First-principles data

Compound & Space group & Functional & Remark & Mixing energy relative to ScSi and ScGe in the Cmcm structure [meV atom⁻¹] \\
\hline
Sc2SiGe & Pm & WC & doubtful: it includes the strain energy of another functional's geometry & 9.121 \\